C₁₅H₁₄BrNO₃ (P1̄) / r2SCAN+rVV10 / minimum C–H interatomic distance: 1.08 Å / minimum C–N interatomic distance: 1.15 Å / minimum C–O interatomic distance: 1.35 Å / shortest C–C bond length: 1.37 Å / minimum C–Br interatomic distance: 1.90 Å
K2BaCdP2 (Pmc21) / r2SCAN+rVV10 / a-axis hole effective mass: 0.71 m_e / effective mass of holes in the c direction: 1.0 m_e / hole effective mass along the b axis: 20 m_e
Bi₂AuPd (P3̄m1) / PBEsol with spin–orbit coupling / TCR at 300 K: 0.34 % per K / specific electrical resistance at 77 K: 4.4 μΩ-cm / 300 K resistivity of a 8 nm line along the most conductive of the three axes: 31 μΩ-cm / current-weighted carrier mean free path ℓ (300 K): 7.6 nm / Drude momentum relaxation time at 300 K: 8.5 fs / electronic thermal conductivity κe at 300 K estimated using the Wiedemann-Franz law: 37 W/(m K)
Sn₂Al₂Co₂Mn₂Sr (P4mm) / DFT-r2SCAN / largest local moment: 3.76 μ_B / magnetization: 0.12 T / magnitude of the spin polarisation P at the Fermi energy: 5 % / energy by which FM order is favored over the best competing order: -27 meV per magnetic atom
Cs2FeGaS4 (C2) / DFT-HSE06 / computed minimum direct energy gap: 2.97 eV
ZnV2O4 (I41/a) / r2SCAN+U / average linear thermal expansion coefficient at 300 K: 5.5 10⁻⁶/K / mean coefficient of linear thermal expansion from 300 to 1000 K: 7.0 10⁻⁶/K / αL (full QHA, 300 K): 5.6 10⁻⁶/K / average Gruneisen parameter at 300 K: 1.03 / thermal pressure coefficient at 300 K: 3.0 MPa/K / volumetric expansion from zero-point vibrations relative to the static lattice: 0.73 % of volume
Os₂U (Fd3̄m) / DFT-r2SCAN / real part of the dielectric function at 633 nm: -6.8 / ε″(633 nm): 30
Am₂Cs₅S₄ICl₈ (Immm) / r2SCAN+rVV10 / mean atoms-in-molecules (AIM) charge on Cs: 0.86 e / mean atoms-in-molecules (AIM) charge on Am: 1.93 e / mean atoms-in-molecules (AIM) charge on S: -0.37 e / mean atoms-in-molecules (AIM) charge on I: -0.79 e / mean atoms-in-molecules (AIM) charge on Cl: -0.73 e
anti-CdI2-type Ag₂F / DFT-r2SCAN / density of states at the Fermi energy: 0.11 per eV per atom
ScHfGe (P4/nmm) / DFT-r2SCAN / interband ε2 averaged over 800–2500 nm: 25
ZnZr₂Si (P2₁/m) / DFT-r2SCAN / shear modulus G: 83.5 GPa / Young's modulus (Y): 207 GPa / Poisson's ratio (μ): 0.24 / density: 6.22 g cm⁻³ / incompressibility K: 130 GPa / universal anisotropy index (5G_V/GR + KV/KR − 6): 0.68
RuHgO₄ (P2/c) / r2SCAN+rVV10 / thermal-conductivity-weighted median phonon mean free path at 300 K from r2SCAN BTE calculations: 12.8 nm / proportion of heat-carrying phonon scattering due to four-phonon interactions in an r2SCAN BTE calculation at 300 K: 11.0 %